DFT results

- ZrAuCd4 (P6/mmm): PET-OMAD-S (machine-learned potential) wavenumber of the lowest-lying optical phonon at the Brillouin zone centre (negative if imaginary) -31.86 1/cm
- BeCd₂ZnS₄ (R3m), +2.4% [11-20] uniaxial strain, lateral dimensions fixed: GGA-PBEsol wavenumber of the lowest-lying optical phonon at the Brillouin zone centre (negative if imaginary) 35.80 1/cm, average high-frequency dielectric constant 6.076, mean long-wavelength refractive index 2.465
- BaSnS₃ (C2/m): HSE wavenumber of the lowest-lying optical phonon at the Brillouin zone centre (negative if imaginary) 35.21 1/cm
- ordered Ga₀.₂₅Al₀.₇₅P₀.₇₅Sb₀.₂₅ (Cm), under uniaxial strain of -1% in the [010] direction: PET-OMat-S (machine-learned potential) wavenumber of the lowest-lying optical phonon at the Brillouin zone centre (negative if imaginary) 59.01 1/cm
- CsTlIn2Br4 (P2/m), on the lattice of CsTlIn2I4: GGA-PBEsol wavenumber of the lowest-lying optical phonon at the Brillouin zone centre (negative if imaginary) -52.22 1/cm, average high-frequency dielectric constant 4.039, mean long-wavelength refractive index 2.010
- AgHg₂GaTe₄ (I-4): r²SCAN wavenumber of the lowest-lying optical phonon at the Brillouin zone centre (negative if imaginary) 22.23 1/cm
- Mg4RhPd2Au (R-3m), +1% uniaxial strain along [0001]: PET-MAD-S 1.6 (machine-learned potential) wavenumber of the lowest-lying optical phonon at the Brillouin zone centre (negative if imaginary) 75.06 1/cm
- Be₃ZnSe₄ (P-43m), pressurized to 2.5 GPa: GFN1-xTB (tight binding) wavenumber of the lowest-lying optical phonon at the Brillouin zone centre (negative if imaginary) 112.0 1/cm
- Sr₂Zn₂In₂GaSn₃ (C2): PET-OMat-S (machine-learned potential) wavenumber of the lowest-lying optical phonon at the Brillouin zone centre (negative if imaginary) 27.67 1/cm
- PbTe (P6₃/mmc), under uniaxial strain of -1.6% in the [11-20] direction: GAM wavenumber of the lowest-lying optical phonon at the Brillouin zone centre (negative if imaginary) -57.61 1/cm
- ordered Ba₀.₅Sr₀.₅SnSe₂ (P2/m): GGA-PBEsol wavenumber of the lowest-lying optical phonon at the Brillouin zone centre (negative if imaginary) 23.23 1/cm
- ordered Ga₀.₂₅Al₀.₇₅P (Pmm2), (100) biaxial strain, ε = +1.5%: GAM wavenumber of the lowest-lying optical phonon at the Brillouin zone centre (negative if imaginary) 115.3 1/cm, average high-frequency dielectric constant 7.873, mean long-wavelength refractive index 2.806
- Nb₃VP₄ (P3m1): PET-OMat-S (machine-learned potential) (remark: doubtful: it relaxed to a cell whose proportions differ from the given one's by over 8%) wavenumber of the lowest-lying optical phonon at the Brillouin zone centre (negative if imaginary) 109.2 1/cm
- CsLiHgF₆ (P312): r²SCAN wavenumber of the lowest-lying optical phonon at the Brillouin zone centre (negative if imaginary) -165.6 1/cm
- AuCu I, under uniaxial strain of -2.4% in the [001] direction: EAM (force field) wavenumber of the lowest-lying optical phonon at the Brillouin zone centre (negative if imaginary) 146.5 1/cm
- hcp Ti, (10-10) in-plane biaxial strain of +2.4%, no out-of-plane cell relaxation: GGA-PBEsol wavenumber of the lowest-lying optical phonon at the Brillouin zone centre (negative if imaginary) 126.0 1/cm
- ordered Ta₀.₇₅Nb₀.₂₅S₂ (R-3m): rVV10 wavenumber of the lowest-lying optical phonon at the Brillouin zone centre (negative if imaginary) 78.91 1/cm
- MgZrNi₂ (Fm-3m): vdW-DF2 wavenumber of the lowest-lying optical phonon at the Brillouin zone centre (negative if imaginary) 116.0 1/cm
- InGa3P4 (P-43m), on the lattice of InGa3As4: PET-OMat-S+D3(BJ) (machine-learned potential) wavenumber of the lowest-lying optical phonon at the Brillouin zone centre (negative if imaginary) 82.60 1/cm
- BaSF₆ (C2): GGA-PBEsol wavenumber of the lowest-lying optical phonon at the Brillouin zone centre (negative if imaginary) 49.38 1/cm, average high-frequency dielectric constant 2.428, mean long-wavelength refractive index 1.558
- SbSO3F (P21/m): HSE wavenumber of the lowest-lying optical phonon at the Brillouin zone centre (negative if imaginary) 16.96 1/cm
- Cd4Se3Te (R3m): GGA-PBEsol wavenumber of the lowest-lying optical phonon at the Brillouin zone centre (negative if imaginary) 24.23 1/cm
- ordered Cd₀.₄Zn₀.₆S₀.₄Te₀.₆ (R3m), pressurized to 0.5 GPa: GGA-PBEsol wavenumber of the lowest-lying optical phonon at the Brillouin zone centre (negative if imaginary) 23.97 1/cm
- TiCrNiAl (F-43m): r²SCAN wavenumber of the lowest-lying optical phonon at the Brillouin zone centre (negative if imaginary) 143.3 1/cm
- ordered Cd₀.₂₅Zn₀.₇₅Se₀.₇₅Te₀.₂₅ (Pmm2), under uniaxial strain of -1.2% in the [010] direction: PET-OMat-S (machine-learned potential) wavenumber of the lowest-lying optical phonon at the Brillouin zone centre (negative if imaginary) 44.72 1/cm
- GaAl₂N₃ (P6₃mc): GGA-PBEsol wavenumber of the lowest-lying optical phonon at the Brillouin zone centre (negative if imaginary) 88.26 1/cm, directionally averaged lattice thermal conductivity κL at 300 K 147.3 W/m·K, κL (⊥ c, 300 K) 177.3 W/m·K, κL,c(300 K) 87.19 W/m·K, isotopically pure lattice thermal conductivity κ_pure at 300 K, averaged over x, y and z 154.1 W/m·K
- Sr2CdSb2 (Cmc21): PET-MAD-S 1.6 (machine-learned potential) wavenumber of the lowest-lying optical phonon at the Brillouin zone centre (negative if imaginary) 50.21 1/cm
- Ti₂Sn₃S₇Se₃ (P3m1), under uniaxial strain of -1.5% in the [11-20] direction: rVV10 wavenumber of the lowest-lying optical phonon at the Brillouin zone centre (negative if imaginary) 14.86 1/cm
- Ag₂GeTe₂S (Cmc2₁), pressurized to 1 GPa: GAM wavenumber of the lowest-lying optical phonon at the Brillouin zone centre (negative if imaginary) 18.91 1/cm
- RbIr2As2 (I4/mmm): r²SCAN wavenumber of the lowest-lying optical phonon at the Brillouin zone centre (negative if imaginary) 72.13 1/cm
- tetragonal MoGe₂, under uniaxial strain of -2.4% in the [100] direction: GGA-PBEsol wavenumber of the lowest-lying optical phonon at the Brillouin zone centre (negative if imaginary) 195.4 1/cm
- EuC₂ (I4/mmm), (001) biaxial strain, ε = +3%: HSE12 wavenumber of the lowest-lying optical phonon at the Brillouin zone centre (negative if imaginary) 140.3 1/cm